Simulation summary

Formula  Space group  Functional  Result
cubic perovskite CsCdBr3  Pm-3m  r²SCAN  unit cell volume 170.5 Å³; number of formula units Z 1; volume per atom 34.11 Å³
Sn₂IrCd  #63  PET-MAD-S 1.6 (machine-learned potential)  unit cell volume (Z = 4) 331.2 Å³